HSE06 run on CuSn (P6/mmm) finished: unit cell volume = 117.0 Å³, number of atoms in the cell = 6
HSE06 run on HgAl2Ge2O6 (P-31m) finished: unit cell volume (11 atoms) = 170.7 Å³
HSE06 run on MgHg2Se2S (Cmc21) finished: unit cell volume = 649.9 Å³, number of atoms in the cell = 24
HSE06+D3 run on CdIn2SnAs4 (I-42m) finished: volume of the conventional unit cell (Z = 2) = 435.7 Å³, volume per atom = 27.23 Å³
PET-MAD-S 1.6+D3(BJ) (machine-learned potential) run on Cu2HgSiTe3S (Pc) finished: volume of the conventional unit cell (Z = 2) = 404.8 Å³, volume per atom = 25.30 Å³
MS0 run on AuCu (I41/amd) finished: cell volume (8 atoms) = 112.9 Å³
PET-OMat-S (machine-learned potential) run on TiAg4Cu5 (P3m1) finished: unit cell volume = 149.0 Å³, number of atoms in the cell = 10
r2SCAN+rVV10 run on SrTl2Al2 (I4/mmm) finished: unit-cell volume = 260.9 Å³, number of formula units Z = 2
PBE run on AlCr(BO3)2 (R-3) finished: conventional cell volume (hexagonal axes) = 255.3 Å³, number of formula units Z = 3
r2SCANh run on Cs6MgTl6Sn6 (R-3) finished: unit-cell volume (hexagonal axes) = 2373 Å³, number of atoms in the cell = 57, volume per atom = 41.63 Å³
r2SCAN run on Sc3Au2Ga4 (C2/m) finished: conventional cell volume = 327.1 Å³, number of formula units Z = 2
r2SCAN+rVV10 run on Hg10GeTcSe4S8 (P1) finished: unit cell volume (24 atoms) = 616.1 Å³
rVV10 run on PtSi (F-43m) finished: conventional cell volume (Z = 4) = 164.4 Å³
r2SCAN+U run on NiCoV2O7 (Cc) finished: unit cell volume (Z = 4) = 588.3 Å³
r2SCAN run on HfZr2Pd4As4 (Pm) finished: volume of the conventional unit cell = 199.8 Å³, number of atoms in the cell = 11, volume per atom = 18.16 Å³
r2SCAN+D4 run on LiCuTe (R-3m) finished: unit cell volume (hexagonal axes) = 362.2 Å³, number of formula units Z = 6
rev-vdW-DF2 run on Po2Bi2S (R-3m) finished: unit cell volume (hexagonal axes, Z = 3) = 493.2 Å³
HSE06 run on Ba3Mg6Bi5Sb (P31m) finished: volume of the conventional unit cell = 507.9 Å³, number of formula units Z = 1
PET-MAD-S 1.6+D3(BJ) (machine-learned potential) run on Ir4Se3SF4 (R3m) finished: cell volume V (hexagonal axes) = 615.2 Å³, number of atoms in the cell = 36
PBE run on rock-salt NaBr finished: conventional cell volume (8 atoms) = 220.0 Å³
r2SCAN run on L12 YAl3 finished: cell volume V = 76.44 Å³, number of formula units Z = 1
r2SCAN run on NaLiS (P4/nmm) finished: cell volume V (6 atoms) = 104.5 Å³, volume per atom = 17.42 Å³
HSE06 run on Ir2SnP2Te (Pc) finished: cell volume V = 222.0 Å³, number of atoms in the cell = 12
r2SCAN run on HfTaAg (P4/nmm) finished: unit-cell volume (6 atoms) = 112.9 Å³
r2SCAN run on Fr2AgGaF6 (Fm-3m) finished: unit-cell volume = 705.6 Å³, number of formula units Z = 4
LDA run on Ge2CO2 (I-4m2) finished: volume of the unit cell (Z = 2) = 113.7 Å³
r2SCAN run on SrPd3Zn2 (P6/mmm) finished: volume of the unit cell (Z = 1) = 110.0 Å³, volume per atom = 18.34 Å³
PBEsol run on Hg3Bi2 (P-3m1) (remark: doubtful: it relaxed to a cell whose proportions differ from the given one's by over 8%) finished: cell volume = 151.5 Å³, number of atoms in the cell = 5
LDA run on CuSc2AsS2 (I-4m2) finished: cell volume (Z = 2) = 262.8 Å³, volume per atom = 21.90 Å³
PBEsol run on MgHgZn2Te4 (Aem2) finished: cell volume V = 986.2 Å³, number of atoms in the cell = 32
r2SCAN+D3(BJ) run on BiPS (P1) (remark: doubtful: the cells may differ in a second way, such as a distortion that only some of them made, so their differences needn't come from the stated change) finished: unit cell volume = 152.2 Å³, number of atoms in the cell = 6
r2SCAN run on SnV3C2Ge2 (Pmm2) (remark: doubtful) finished: volume of the conventional unit cell = 137.2 Å³, number of formula units Z = 1